- KNiPO4 in Pna21: r2SCAN+U conventional cell volume (Z = 4) 392.8 Å³, volume per atom 14.03 Å³
- RhSrP in #198: r2SCAN conventional cell volume 254.0 Å³, number of atoms in the cell 12
- Co2FeGa in P4/mmm: r2SCAN conventional cell volume 45.92 Å³, number of formula units Z 1
- W₂TaB₆ in #166: r2SCAN conventional cell volume (hexagonal axes) 240.3 Å³, number of atoms in the cell 27